DFT results

2H-WSe<sub>2</sub> [P6<sub>3</sub>/mmc], Pt<sub>W</sub> center by HSE06 => (+/0) defect level above the top of the valence band 0.22 eV, (+/0) defect level below the bottom of the conduction band 1.31 eV, (0/-) defect level above the top of the valence band 0.83 eV, (0/-) defect level below the bottom of the conduction band 0.69 eV, (-/2-) defect level above the top of the valence band 1.50 eV, (-/2-) defect level below the bottom of the conduction band 0.02 eV
CaAgSb [Pnma], La on Ca's site by HSE06 (remark: further charges may be stable) => (+/0) defect level above the top of the valence band 0.40 eV, (+/0) defect level below the bottom of the conduction band 0.02 eV
As1 La1 Se1 Sr1 [R3m], V<sub>La</sub> center by HSE06 (remark: further charges may be stable) => (3+/2+) defect level above the top of the valence band 0.30 eV, (3+/2+) defect level below the bottom of the conduction band 1.07 eV, (2+/+) defect level above the top of the valence band 0.66 eV, (2+/+) defect level below the bottom of the conduction band 0.71 eV, (+/3-) defect level above the top of the valence band 0.95 eV, (+/3-) defect level below the bottom of the conduction band 0.41 eV
Ba3 O6 Y2 [I4/mmm], O<sub>i</sub> center by r2SCAN with HSE06 band edges (remark: further charges may be stable) => (0/2-) defect level above the top of the valence band 1.10 eV, (0/2-) defect level below the bottom of the conduction band 2.89 eV
P2 S6 Sr2 [P2<sub>1</sub>/c], As<sub>S</sub> center, site 4e at 0.28 0.69 0.96 by HSE06 (remark: further charges may be stable) => (3+/+) defect level above the top of the valence band 0.41 eV, (3+/+) defect level below the bottom of the conduction band 3.86 eV, (+/0) defect level above the top of the valence band 1.48 eV, (+/0) defect level below the bottom of the conduction band 2.80 eV, (0/-) defect level above the top of the valence band 1.90 eV, (0/-) defect level below the bottom of the conduction band 2.38 eV
Cs1 H5 N2 [Pnma], Li<sub>i</sub> center by r2SCAN with HSE06 band edges => (+/0) defect level above the top of the valence band 3.81 eV, (+/0) defect level below the bottom of the conduction band 0.12 eV
O25 P6 Si5 [R-3], As<sub>Si</sub> center, site 6c at 0 0 0.18 by r2SCAN with HSE06 band edges => (0/-) defect level above the top of the valence band 4.11 eV, (0/-) defect level below the bottom of the conduction band 3.74 eV
GeO<sub>2</sub> glass, Cd<sub>Ge</sub> center, mean over sites by HSE06 (remark: this method failed its lab check; a learned potential made the glass) => (0/-) defect level above the top of the valence band 3.37 eV, (0/-) defect level below the bottom of the conduction band 1.85 eV, (-/2-) defect level above the top of the valence band 3.00 eV, (-/2-) defect level below the bottom of the conduction band 2.23 eV, (0/2-) defect level above the top of the valence band 3.18 eV, (0/2-) defect level below the bottom of the conduction band 2.04 eV
PNF2 [Cmc21], C on N's site by HSE06 => (+/0) defect level above the top of the valence band 0.64 eV, (+/0) defect level below the bottom of the conduction band 7.02 eV, (0/-) defect level above the top of the valence band 3.57 eV, (0/-) defect level below the bottom of the conduction band 4.09 eV
tetragonal Cu2MgSiTe4 [I-42m], holmium dopant on a copper site by r2SCAN+rVV10 with HSE06 band edges (remark: further charges may be stable; 4f levels left out) => (2+/+) defect level above the top of the valence band 0.69 eV, (2+/+) defect level below the bottom of the conduction band 0.88 eV, (+/0) defect level above the top of the valence band 0.87 eV, (+/0) defect level below the bottom of the conduction band 0.69 eV
ordered Ge<sub>0.25</sub>Si<sub>0.75</sub> [P-4m2], In<sub>Ge</sub> center by r2SCAN with HSE06 band edges => (0/-) defect level above the top of the valence band 0.04 eV, (0/-) defect level below the bottom of the conduction band 0.89 eV
In4 O9 Sc2 [P-3c1], V<sub>O</sub> center, site 12g at 0.04 0.36 0.92 by r2SCAN with HSE06 band edges (remark: further charges may be stable) => (2+/+) defect level above the top of the valence band 2.65 eV, (2+/+) defect level below the bottom of the conduction band 1.36 eV, (+/0) defect level above the top of the valence band 2.77 eV, (+/0) defect level below the bottom of the conduction band 1.24 eV
La1 O4 Sb1 [P2<sub>1</sub>/c], W<sub>Sb</sub> center by HSE06 => (+/0) defect level above the top of the valence band 3.73 eV, (+/0) defect level below the bottom of the conduction band 1.23 eV, (0/-) defect level above the top of the valence band 4.27 eV, (0/-) defect level below the bottom of the conduction band 0.69 eV
Li8 O9 Ta2 [P-1], Dy<sub>Li</sub> center, site 2i at 0.29 0.63 0.05 by HSE06 (remark: further charges may be stable; 4f levels left out) => (2+/+) defect level above the top of the valence band 4.70 eV, (2+/+) defect level below the bottom of the conduction band 0.86 eV, (+/0) defect level above the top of the valence band 5.05 eV, (+/0) defect level below the bottom of the conduction band 0.51 eV
C<sub>20</sub>H<sub>10</sub>BF<sub>2</sub>N<sub>3</sub>S<sub>4</sub> [P-1], V<sub>S</sub> center by DD-RSH-CAM => (+/0) defect level above the top of the valence band 0.89 eV, (+/0) defect level below the bottom of the conduction band 2.60 eV
N8 O6 P6 Sr3 [P-3], C<sub>N</sub> center, site 2d at 1/3 2/3 0.58 by HSE06 (remark: further charges may be stable) => (0/-) defect level above the top of the valence band 1.21 eV, (0/-) defect level below the bottom of the conduction band 4.80 eV
wurtzite-stannite Cu<sub>2</sub>CdGeSe<sub>4</sub>, Cu<sub>Cd</sub> center by r2SCAN with HSE06 band edges => (0/-) defect level above the top of the valence band 0.05 eV, (0/-) defect level below the bottom of the conduction band 0.89 eV
Ag1 F6 Sb1 [Ia-3], O<sub>F</sub> center by r2SCAN with HSE06 band edges (remark: further charges may be stable) => (0/-) defect level above the top of the valence band 2.30 eV, (0/-) defect level below the bottom of the conduction band 1.43 eV
Cs2 F6 Zr1 [P-3m1], Sc<sub>Zr</sub> center by r2SCAN with HSE06 band edges (remark: further charges may be stable) => (0/-) defect level above the top of the valence band 3.52 eV, (0/-) defect level below the bottom of the conduction band 5.69 eV
C1 Cl1 La1 N2 [P2<sub>1</sub>/m], V<sub>La</sub> center by r2SCAN with HSE06 band edges => (+/-) defect level above the top of the valence band 0.65 eV, (+/-) defect level below the bottom of the conduction band 4.01 eV, (2-/3-) defect level above the top of the valence band 1.76 eV, (2-/3-) defect level below the bottom of the conduction band 2.90 eV
ordered MgTe<sub>0.25</sub>Se<sub>0.75</sub> [R3m], N<sub>Te</sub> center by r2SCAN+rVV10 with HSE06 band edges (remark: further charges may be stable) => (0/-) defect level above the top of the valence band 0.39 eV, (0/-) defect level below the bottom of the conduction band 2.06 eV
Ag1 Al1 Hg2 Te4 [I-42m], V<sub>Ag</sub> center by HSE06 => (0/-) defect level above the top of the valence band 0.02 eV, (0/-) defect level below the bottom of the conduction band 0.95 eV
Ba2 Ca1 O6 U1 [C2/m], V<sub>U</sub> center by r2SCAN with HSE06 band edges (remark: further charges may be stable) => (0/2-) defect level above the top of the valence band 2.04 eV, (0/2-) defect level below the bottom of the conduction band 2.08 eV, (2-/4-) defect level above the top of the valence band 2.65 eV, (2-/4-) defect level below the bottom of the conduction band 1.46 eV, (4-/6-) defect level above the top of the valence band 2.92 eV, (4-/6-) defect level below the bottom of the conduction band 1.19 eV
ordered Sr<sub>0.5</sub>Ca<sub>0.5</sub>F<sub>2</sub> [R-3m], V<sub>F</sub> center, site 6c at 0 0 0.13 by HSE06 => (+/0) defect level above the top of the valence band 7.67 eV, (+/0) defect level below the bottom of the conduction band 1.36 eV, (0/-) defect level above the top of the valence band 8.51 eV, (0/-) defect level below the bottom of the conduction band 0.53 eV